First-principles data

Pb<sub>2</sub>HfTiO<sub>6</sub> (space group I4mm, tetragonal) was studied in r²SCAN, where its ρ<sub>calc</sub> equals 9.15 g/cc, its formation energy ΔE<sub>cp</sub> relative to the most competing phases equals 26 meV atom⁻¹ and its atomization energy per atom equals 6.01 eV atom⁻¹.